DFT results

Crystal & Symmetry & Method & Result \\
\hline
LaSn2 & P6/mmm, no. 191 & DFT-PBE & cell volume (3 atoms) 92.07 Å³ \\
AgGa2Zr7 & P4/mmm, no. 123 & DFT (r2SCAN) & unit-cell volume (20 atoms) 407.0 Å³ \\
Sr2GeSe4 & P21/m & DFT (LDA) & unit-cell volume (14 atoms) 372.1 Å³ \\
GeBiSbSe4 & I-4m2 & SevenNet-0 (machine-learned potential) & unit-cell volume 392.4 Å³; number of formula units Z 2 \\
NaBiS2 & R-3m & CHGNet 0.3.0 (machine-learned potential) & volume of the conventional unit cell (hexagonal axes, 12 atoms) 291.2 Å³; volume per atom 24.27 Å³ \\
TiAg & P4/mmm & hybrid DFT (HSE06) & cell volume V (Z = 1) 33.90 Å³ \\
lithium tellurite & Cmc2_1, no. 36 & r2SCAN+rVV10 & unit-cell volume (24 atoms) 310.3 Å³ \\
La7Li4O24Sb5 & R3, no. 146 & DFT (r2SCAN) & unit cell volume (hexagonal axes) 1535 Å³; number of formula units Z 3 \\
PdPt2Si4 & R-3m, no. 166 & MACE-MPA-0 (machine-learned potential) & cell volume V (hexagonal axes) 336.7 Å³; number of formula units Z 3 \\
NbN & Fm-3m & DFT-PBEsol & unit-cell volume (Z = 4) 84.02 Å³ \\
CrNb & Pm-3m, no. 221 & DFT (r2SCAN) & unit-cell volume (Z = 1) 29.32 Å³ \\
RbCuMnTe2 & F222 & DFT (r2SCAN) & conventional cell volume (Z = 4) 586.2 Å³ \\